DFT results

r²SCAN+rVV10 predicts that Sr2HfGeO6 [P63/mmc] has a net moment per formula unit of 0.00 μB.
DFT (r2SCAN) gives FeLa2TiO6 [P21/c] (remark: another spin order may be lower) a M_tot per f.u. of 4.0 Bohr magnetons.
DFT (r2SCAN) predicts that Cr2PAs [P-6m2] (remark: another spin order may be lower) has a net moment of 5.42 μB/formula unit.
DFT (r2SCAN) gives MnCo2Zn4 [R-3m] (remark: another spin order may be lower) a total magnetic moment of 6.15 μB/formula unit.
r²SCAN-L gives ScMn5 [F-43m] (remark: not the ground state) a M_tot per f.u. of 17.20 Bohr magnetons.
DFT (r2SCAN) gives Co7Al [Fm-3m] a total spin moment per formula unit of 11.67 μB.
DFT-PBEsol predicts that CoNi [P4/nmm] has a total spin moment of 2.25 μB/formula unit.
LAK gives Ni3Fe [R-3m] a net magnetic moment of 5.05 μB/formula unit.